Calculations on CdO (Fm-3m) with SevenNet-l3i5 (machine-learned potential) yield a unit cell volume of 109.7 Å³, a number of formula units Z of 4 and a volume per atom of 13.71 Å³.

Calculations on orthorhombic ZnRu2V (#71) with r2SCAN+SOC yield a unit cell volume of 106.0 Å³ and a number of formula units Z of 2.

Calculations on cubic TiSnO3 with DFT-LDA yield a unit cell volume of 57.99 Å³ and a number of atoms in the cell of 5.

With r2SCAN+D3, we obtain for BiTaO4 (Cmc21) a unit cell volume (24 atoms) of 327.8 Å³ and a volume per atom of 13.66 Å³.